K₃Na₃Sb₂ in Cm, monoclinic
functional: PET-OMat-S (machine-learned potential)
volume of the unit cell: 585.3 Å³
number of atoms in the cell: 16

Cd₃GeN in Pm3̄m, cubic
functional: TM
volume of the unit cell (Z = 1): 93.45 Å³
volume per atom: 18.69 Å³

wurtzite LaN in P6₃mc, hexagonal
functional: PBE
volume of the unit cell (Z = 2): 88.48 Å³

CoPdSb₆ in C2/m, monoclinic
functional: r2SCAN+rVV10
volume of the unit cell (32 atoms): 789.1 Å³

Bi₂O₃ in R32, rhombohedral
functional: PBE
volume of the unit cell (hexagonal axes): 274.5 Å³
number of formula units Z: 3

SrCu₂Te₂ in P3̄m1, trigonal
functional: LDA
volume of the unit cell: 118.1 Å³
number of atoms in the cell: 5

Li₅H₄ in P3̄m1, trigonal
functional: r2SCAN+rVV10
volume of the unit cell: 82.98 Å³
number of atoms in the cell: 9
volume per atom: 9.220 Å³

Nb in Im3̄m, cubic
functional: PET-MAD-S 1.6 (machine-learned potential)
volume of the unit cell (2 atoms): 36.45 Å³
volume per atom: 18.22 Å³